Calculated properties

| compound | symmetry | functional | average volume of copper atoms by Bader partitioning [Å^3] | average volume of gold atoms by Bader partitioning [Å^3] | average volume of indium atoms by Bader partitioning [Å^3] |
|---|---|---|---|---|---|
| CuAu$_5$In$_2$ | #55 | DFT (r2SCAN) | 11.8 | 20.0 | 15.5 |